G₀W₀@r2SCAN, plus r2SCAN's shift by spin-orbit coupling predicts that Tl3TaS4 in I-43m (at the r2SCAN+rVV10 geometry) has a calculated smallest direct gap of 3.26 eV. Experiment gives it an optical gap of 2.6 eV (optical transmittance edge).
HSE06 hybrid DFT predicts that KLiO in Pnma has a calculated smallest direct gap of 4.21 eV and a calculated band gap with SOC of 4.19 eV.